{"compound": "CuNbO3", "space_group": "P21/c", "method": "DFT (PBEsol)", "193 nm extinction coefficient": 1.473}
{"compound": "Fr4AgBr3", "space_group": "No. 65", "method": "DFT (PBEsol)", "193 nm extinction coefficient": 0.590}